Calculations on Y3VPd12 [P4/mmm] with r2SCAN yield an elastic stiffness constant C11 of 208 GPa, an elastic stiffness constant C12 of 113 GPa, an elastic stiffness constant C13 of 115 GPa, an elastic stiffness constant C33 of 208 GPa, an elastic stiffness constant C44 of 76.6 GPa and an elastic stiffness constant C66 of 77.7 GPa.
Calculations on YAuGa2 [Cmcm] with r2SCAN yield an Y-site V_zz of 1.41 ×10²¹ V/m², a η_Q(Y) of 0.48, a Ga-site V_zz of 2.08 ×10²¹ V/m², a η_Q(Ga) of 0.20, a Ga quadrupolar coupling magnitude of 8.59 MHz and a highest nuclear quadrupole resonance frequency of gallium of 4.32 MHz.
With r2SCAN + SOC, we obtain for TaSb2 [C2/m] (remark: The undoped crystal's own electrons and holes change the coefficient by 10 μV/K or more up to 10²⁰ per cm³ at 300 K, up to 10²¹ at 600 K and up to 10²¹ at 900 K, and the second set's often at heavier doping and lower temperature too. Those values, of which some even have their sign reversed, hang on the overlap, and on giving electrons and holes the same relaxation time. HSE06 gives these bands no gap) an intrinsic carrier density at 300 K of 2.3e+20 cm^-3, an intrinsic carrier density at 600 K of 2.8e+20 cm^-3 and an intrinsic carrier density at 900 K of 3.6e+20 cm^-3.
With r2SCAN, we obtain for Y2CoSn3 [Cm] a Co-site μ_spin magnitude (incl. SOC) of 1.10 μB.
Calculations on Zn7Al6 [R-3m] with r2SCAN yield a NN Zn–Zn separation of 2.48 Å, a NN Al–Al separation of 2.58 Å and a closest Zn–Al contact distance of 2.75 Å.
Calculations on S 2p core-level photoemission in cooperite (platinum monosulfide) (reference: 2H-TaS2, in space group 194) with r2SCAN yield a binding energy below the valence band edge of 162.44 eV, a shift in binding energy of 1.63 eV, an initial-state contribution to the binding energy shift of 1.47 eV and a screening correction to the initial-state core-level shift of 0.16 eV.
Calculations on Al3BP3Sb [Amm2] with HSE06 yield a calculated maximum bandgap in the neighbourhood of the Fermi energy of 1.380 eV and a calculated HOMO-LUMO gap of 1.380 eV.
Calculations on sodium aluminium hydride [P2_1/c] with r2SCAN yield a total magnetic moment per atom of 0.00 μ_B/atom.
With r2SCAN, we obtain for Hf6RuZn5 [Cmmm] an ε_2^inter(0.5 eV) of 45, an ε_2^inter(0.75 eV) of 39, an ε_2^inter(1 eV) of 42, an ε_2^inter(1.25 eV) of 37, an ε_2^inter(1.5 eV) of 32 and an ε_2^inter(2 eV) of 26.
With HSE06 + SOC, we obtain for free holes in Cu2MgRh4S8 [R-3m] a max. power factor/τ (T = 300 K) of 27 ×10¹⁰ W/(m K² s), a max. power factor/τ (T = 600 K) of 35 ×10¹⁰ W/(m K² s) and a max. power factor/τ (T = 900 K) of 41 ×10¹⁰ W/(m K² s).
Calculations on a freestanding sheet of FeWO4Cl [P4/nmm] (thickness 1 layer) with rVV10 (remark: not the ground state) yield a directionally averaged hole effective mass (harmonic mean) of 3.183 m_0 and a highest spin moment of any atom of 3.787 μB.
Calculations on Li8CoO6 [P6_3cm] with r2SCAN+U yield a T_C of 15 K, a mean-field ordering temperature of 24 K, an asymptotic Curie temperature of 24 K, a magnon bandwidth of 4.6 meV, a quadratic spin-wave dispersion coefficient of 9.5 meV Å² and an exchange stiffness constant A_ex of 0.14 pJ/m.
With HSE06, we obtain for a (001)-oriented C6H15NO8 surface [P2_1] (terminated by H (out of CH) over H, N, a half layer of H, a half layer of H, H, C, C (out of CH) and H2O, from the bulk band edges) a surface IP of 5.55 eV.
With r2SCAN+U+rVV10, we obtain for CsLiCoBr4 [P2_1/m] a closest Co–Br contact distance of 2.38 Å, a closest Li–Br contact distance of 2.49 Å and a closest Cs–Br contact distance of 3.50 Å.
Calculations on Al on Si's site in Cu2MgSiSe4 [Pmn21] (in the growth that favours it most) with r2SCAN with HSE06 band edges yield a defect formation energy E^f for a mid-gap Fermi level of -0.03 eV.
Calculations on Sc2HfCdC [P4/mmm] with PBEsol (remark: without LO-TO splitting) yield a highest Γ-point phonon frequency of 485 cm-1.